Computed values

| Crystal | Symmetry | Theory | Result |
|---|---|---|---|
| monoclinic FeRuP<sub>4</sub> | P2/m | r2SCAN | conventional cell volume (6 atoms) 81.76 Å³ |
| tetragonal Co<sub>2</sub>BaS<sub>4</sub> | I4/m | r2SCAN | cell volume V 304.1 Å³; number of formula units Z 2 |